Within hybrid DFT (HSE06), Cu1 Ga1 Mg2 Te4 [I4̄2m] is found to have a calculated smallest valence-to-conduction band separation at the same k-point of 1.94 eV and a calculated SOC-corrected band gap of 1.67 eV.

When Al2O3 (phase not stated) is measured, the band gap is 8.8 eV (approximate). When Al2O3 (α, R-3c) is measured, the band gap is 8.8 eV (direct). alumina [P2₁/m] was studied in hybrid DFT (HSE06), where its calculated smallest valence-to-conduction band separation at the same k-point equals 5.70 eV and its calculated SOC-corrected band gap equals 5.65 eV.

strontium tellurate [Pbcn] was studied in hybrid DFT (HSE06), where its calculated smallest valence-to-conduction band separation at the same k-point equals 4.39 eV.

Al1 S6 Y3 [Cmc2₁] was studied in hybrid DFT (HSE06), where its calculated smallest valence-to-conduction band separation at the same k-point equals 3.21 eV.